Simulation summary

Crystal	Space group	System	Functional	Remark	Result
Sr4SbI5	C2/m	-	r²SCAN+rVV10	-	formation energy relative to the convex hull 8 meV/atom; cohesive energy of the solid 3.59 eV atom⁻¹; mass density 4.24 g/cc; heat of formation with spin-orbit effects included -1.793 eV atom⁻¹
Ag2MnSnBr6	R-3	-	r²SCAN+U+rVV10	-	formation energy relative to the convex hull 43 meV/atom; mass density 5.13 g/cc; heat of formation with spin-orbit effects included -0.752 eV atom⁻¹
YbNiH3(100) slab	Pm-3m	-	r²SCAN	on (100), next to Ni and Yb	energy of dissociatively adsorbed H2 with adjacent fragments, using the r²SCAN functional -2.61 eV
TiGaAl	I4_1/amd	-	r²SCAN	-	shear modulus μ 82.9 GPa; Young's modulus E 201 GPa; Poisson ratio 0.21; mass density 5.14 g/cc; bulk modulus 117 GPa; A^U 0.08
Hf2NbC3	P-3m1	(10-11) surface, ending in half a plane of Nb over C	r²SCAN	-	isotropic part of the surface stress tensor (positive for tension) 1.0 N/m
Al2GeS	I-42d	-	GW (G0W0 from HSE06)	-	calculated bandgap 2.12 eV
Cr3Co2N	P4_132	-	r²SCAN with spin–orbit coupling	-	Co orbital magnetic moment (spin quantization axis along b) 0.069 μB; μ_orb of Co (spins ∥ a) 0.068 μB
Ga5AlN6	P31m	-	AM05	-	calculated bandgap 2.38 eV
CsSi(P2O7)F	P2_1	-	r²SCAN	-	dE_g/dP 131 meV/GPa; calculated hydrostatic deformation potential of the gap (dE_g/dlnV) -4.89 eV; calculated derivative of the smallest direct gap with respect to ln V -4.89 eV; bulk modulus 37.2 GPa
RhGa6(010) slab	C2/c	-	r²SCAN	-	surface energy σ 0.73 J/m^2
ordered Sn0.8Ge0.2Te	I4	-	r²SCAN+rVV10	-	⟨V_Bader⟩(Sn) 25.7 Å³; ⟨V_Bader⟩(Ge) 22.0 Å³; ⟨V_Bader⟩(Te) 36.8 Å³
Li2InGaSe4	I-4	at 1.5 GPa	optB88-vdW	-	atomic volume 24.4 A^3/atom
NiO2	P63mc	-	r²SCAN+U+rVV10 and r²SCAN+U	-	longitudinal e_max 0.08 C m⁻²; highest longitudinal piezoelectric charge constant d 3.0 pC/N; highest shear-mode piezoelectric charge coefficient 7.7 pC/N; hydrostatic piezoelectric strain coefficient (magnitude) 0.0 pC/N; maximum longitudinal g coefficient 28.9 mV m/N; maximum k_t² 0.0 %
Zn2WO4	C2/c	at 300 K	r²SCAN+U	-	κ_lat (a axis) 1.7 W/mK; b-direction phonon thermal conductivity kph 0.94 W/mK; c-axis phonon thermal conductivity kph 2.2 W/mK
ordered Hf0.5Zr0.5S3	Pm	electrons as charge carriers	r²SCAN with spin–orbit coupling	-	maximum power factor divided by relaxation time at 300 K 7.7 ×10¹⁰ W/(m K² s); maximum power factor divided by relaxation time at 600 K 18 ×10¹⁰ W/(m K² s); maximum power factor divided by relaxation time at 900 K 39 ×10¹⁰ W/(m K² s)
ordered NdIn0.5Al0.5	P4/mmm	-	r²SCAN	-	atomic volume 27.8 A^3/atom
Tl3CuF6	I4/mmm	-	r²SCAN+U	-	size of the spin moment per copper atom with spin-orbit interaction included 0.73 μB
a-Ti0.3Nb0.27Zr0.24Si0.19O2.135	-	-	r²SCAN+rVV10	a learned potential made the glass	ρ 4.19 g/cc
MgPdGa	P-6m2	-	r²SCAN	-	Drude plasma frequency 6.51 eV; root-mean-square Fermi velocity 10.2 ×10⁵ m/s; ρ0λ product 12.1 ×10⁻¹⁶ Ω m²; ħω_p,min 4.96 eV; ωp,max 7.16 eV; product of resistivity and electron mean free path along the most favourable axis 10.2 ×10⁻¹⁶ Ω m²
B2 cobalt aluminide	Pm-3m	ε_biax = +3% in the (111) plane	AM05	-	DOS within ~0.2 eV of EF 0.550 states/eV per atom; mean Fermi velocity ⟨vF⟩ 2.902 10⁵ m/s; strain-induced change in total energy 26.60 meV/atom; average in-plane stress (tensile positive) 12.01 GPa
SrCd2O3	Immm	-	r²SCAN	-	conduction-band effective mass along a 0.21 m₀; electron effective mass along c 0.22 m₀; me*[010] 0.27 m₀
HoWO4Br	P-1	-	r²SCAN shifted to the HSE06 gap	4f levels left out	direct absorption edge (α = 1 μm⁻¹) 4.61 eV; calculated blueshift of the absorption onset from the bandgap 0.90 eV; direct absorption edge (α = 10 μm⁻¹) 5.18 eV; linear absorption coefficient (direct transitions, 589 nm) 0.00 per μm; ideal PCE at 0.5 μm absorber thickness (direct transitions only) 0.0 %
Be4Sb2Te3(100) slab	I4_1/amd	-	r²SCAN+rVV10	-	surface energy σ 0.68 J/m^2
W6Mo(10-11) slab	R-3	-	r²SCAN	-	work function φ 4.22 eV